DFT results

amorphous silicon calcium boron yttrium oxynitride (Si0.5Ca0.27B0.14Y0.09O0.824N0.527) by r2SCAN+rVV10 (remark: a learned potential made the glass) → mean nearest-neighbour bond distance 2.015 angstrom, E_form -2.377 eV atom⁻¹